formula	symmetry	case	theory	remark	result
Zr<sub>6</sub>C<sub>2</sub>O<sub>3</sub>N	C2/m	-	r²SCAN	-	elastic constant (C11) 369 GPa; elastic constant (C12) 133 GPa; elastic constant (C13) 150 GPa; elastic constant (C22) 369 GPa; elastic constant (C23) 151 GPa; elastic constant (C33) 319 GPa
UTcC<sub>2</sub>	Pnma	-	r²SCAN	-	states at Fermi level with spin-orbit coupling 0.55 per eV per atom
Ba<sub>3</sub>Zn<sub>2</sub>Sn<sub>2</sub>	C2/m	-	r²SCAN	-	states at the Fermi level per eV per atom of its element (Ba 5d) 0.55; states at the Fermi level per eV per atom of its element (Zn 3d) 0.004; states at the Fermi level per eV per atom of its element (Sn 5s) 0.031; states at the Fermi level per eV per atom of its element (Sn 5p) 0.41
NaMnZr<sub>2</sub>F<sub>11</sub>	C2/m	-	r²SCAN+U	-	mean spins with what they induce (Mn) 5 μB
NH<sub>4</sub>Sn(HPO<sub>4</sub>)F	Pnma	-	r²SCAN+rVV10 shifted to the HSE06 gap	-	refractive index at 589 nm (along a) 1.89; refractive index at 589 nm (along b) 1.78; refractive index at 589 nm (along c) 1.71
melilite-type Ba<sub>2</sub>CdGe<sub>2</sub>O<sub>7</sub>	-	-	r²SCAN	-	electron density of states mass 0.40 m_e; effective density of conduction states at 300 K 6.4e+18 per cm³; distance to the next conduction band 2.00 eV; hole mass 4.3 m_e; hole density of states mass 3.9 m_e; effective density of valence states at 300 K 2e+20 per cm³
TaNbMoP<sub>3</sub>	Cm	point defect Vac<sub>P</sub> (q = 0) (next to 3 Mo, 2 Nb and 1 Ta), 36 atoms per supercell	HSE	-	density of states within about 0.4 eV of the Fermi level 0.326 states/eV per atom
Ca<sub>2</sub>NiRhGe<sub>4</sub>	Amm2	-	r²SCAN	-	electrons per atom (filled shells, Ni 3d) 8.9; band centre from the Fermi level (filled shells, Ni 3d) -2.19 eV; electrons per atom (filled shells, Rh 4d) 8.5; band centre from the Fermi level (filled shells, Rh 4d) -2.93 eV; electrons per atom (filled shells, Ge 4s) 1.6; band centre from the Fermi level (filled shells, Ge 4s) -8.67 eV
ScRhCoIn	F-43m	Ga substituting for In, 1 in 8	optB88-vdW	-	density of states within about 0.4 eV of the Fermi level 0.479 states/eV per atom
Sr<sub>2</sub>CaInO	P4/mmm	-	r²SCAN+rVV10	-	colour CIELAB (L*) 65; colour CIELAB (a*) -2; colour CIELAB (b*) -3; colour CIELAB (C*) 3
FeSbSe	P2<sub>1</sub>/c	self-trapped hole (STH)	r²SCAN	no self-trapped carrier was found	trapping energy 0.00 eV
Ca7TaSi2N9	P21/m	-	r²SCAN	-	elastic constant (C44) 56.2 GPa; elastic constant (C55) 78.1 GPa; elastic constant (C66) 68.9 GPa; elastic constant (C15) -16.1 GPa; elastic constant (C25) 8.6 GPa; elastic constant (C35) -35.5 GPa
BaPdGa	P2<sub>1</sub>3	-	r²SCAN	-	field gradient Vzz (Ba) -2.84 ×10²¹ V/m²; field gradient's asymmetry (Ba) 0.00; quadrupole coupling size (Ba) 16.2 MHz; highest NQR line (Ba) 8.10 MHz; field gradient Vzz (Pd) 10.9 ×10²¹ V/m²; field gradient's asymmetry (Pd) 0.00
B<sub>6</sub>P	R-3m	-	r²SCAN	-	band edge's slope at 300 K (conduction edge at a fixed lattice) -0.10 meV/K; band edge's zero point shift (conduction edge at a fixed lattice) -77 meV; band edge's shift at 300 K (conduction edge at a fixed lattice) -89 meV
LaBiO<sub>3</sub>	R-3	-	r²SCAN	-	field gradient Vzz (La) 8.69 ×10²¹ V/m²; field gradient's asymmetry (La) 0.00; quadrupole coupling size (La) 43.3 MHz; highest NQR line (La) 9.27 MHz; field gradient Vzz (Bi) -53.0 ×10²¹ V/m²; field gradient's asymmetry (Bi) 0.00
Pt<sub>4</sub>Te	P-42<sub>1</sub>c	-	LAK	doubtful: the average over energy may be far from the value at the Fermi level itself, and can even change the other way	density of states within about 0.2 eV of the Fermi level 0.481 states/eV per atom
ordered Ga<sub>0.5</sub>Al<sub>1.5</sub>O<sub>3</sub>	R-3	conduction electrons	r²SCAN + SOC	-	Seebeck coefficient at 600 K (doping 1e+18 per cm³) -463 μV/K; Seebeck coefficient at 600 K (doping 1e+19 per cm³) -268 μV/K; Seebeck coefficient at 600 K (doping 1e+20 per cm³) -103 μV/K
Y<sub>2</sub>PtCu	Pmn2<sub>1</sub>	-	r²SCAN	-	nearest neighbours (Pt–Cu) 2.73 Å; nearest neighbours (Y–Cu) 2.90 Å
B6As5Sb	Pm	-	GGA-PBEsol	-	volume 14.3 Å³/atom
MoO<sub>2</sub>Cl<sub>2</sub>·H<sub>2</sub>O	Pmn2<sub>1</sub>	-	r²SCAN	-	refractive indices for light polarised (along a) 1.963; refractive indices for light polarised (along b) 1.991; refractive indices for light polarised (along c) 1.699
Ge<sub>2</sub>AsTe<sub>6</sub>	C2/c	-	r²SCAN+rVV10	-	bulk modulus 36 GPa
La<sub>2</sub>Pd<sub>8</sub>As	Amm2	-	r²SCAN	-	field gradient Vzz (La) 4.29 ×10²¹ V/m²; field gradient's asymmetry (La) 0.69; quadrupole coupling size (La) 21.4 MHz; highest NQR line (La) 4.35 MHz; field gradient Vzz (As) 4.19 ×10²¹ V/m²; field gradient's asymmetry (As) 0.21
Ba2GaGeN	P21/m	at 300 K	r²SCAN+rVV10	-	lattice thermal conductivity within one 100 nm grain (a) 1.4 W/(m K); lattice thermal conductivity within one 100 nm grain (b) 2.9 W/(m K); lattice thermal conductivity within one 100 nm grain (c) 1.3 W/(m K)
Ga<sub>6</sub>P<sub>5</sub>Sb	Cm	-	GGA-PBEsol	-	bulk modulus 72 GPa
Fe<sub>2</sub>NbSb	P2<sub>1</sub>/c	-	r²SCAN+rVV10	-	density 8.58 g/cm³; energy above competing phases 340 meV/atom; cohesive energy 4.72 eV/atom; states at Fermi level 0.49 per eV per atom
ordered Cs<sub>0.5</sub>Na<sub>2.5</sub>Sb	Immm	-	HSE	-	theoretical band gap 0.65 eV
Ba<sub>6</sub>NiAg<sub>2</sub>	P2<sub>1</sub>/c	-	r²SCAN	-	states at the Fermi level per eV per atom of its element (Ba 5d) 0.81; states at the Fermi level per eV per atom of its element (Ni 3d) 0.16; states at the Fermi level per eV per atom of its element (Ag 4d) 0.019
Hf<sub>2</sub>SbTe<sub>2</sub>	P2<sub>1</sub>/m	-	r²SCAN+rVV10	-	electrons per atom (filled shells, Te 5s) 1.7; band centre from the Fermi level (filled shells, Te 5s) -11.77 eV; electrons per atom (filled shells, Te 5p) 4.3; band centre from the Fermi level (filled shells, Te 5p) -3.38 eV
PtS<sub>2</sub>	P-3m1	-	strained cells' levels (r²SCAN, without spin-orbit coupling)	-	electrons' deformation potential 2.0 eV
ringwoodite (Mg<sub>2</sub>SiO<sub>4</sub>)	-	point defect Cd<sub>Si</sub>, doped with 25% cadmium	HSE	-	net spin moment of the cell 2 μB; largest spin moment on one atom 0.404 μB
V<sub>4</sub>Fe<sub>7</sub>RhSi<sub>4</sub>	P-43m	with the lattice vectors of Mn<sub>4</sub>Fe<sub>7</sub>RhSi<sub>4</sub>	r²SCAN	doubtful	theoretical band gap 0.00 eV
ordered In<sub>0.5</sub>Ga<sub>0.5</sub>N	R-3m	-	SevenNet-0 (machine-learned potential)	-	volume 11.6 Å³/atom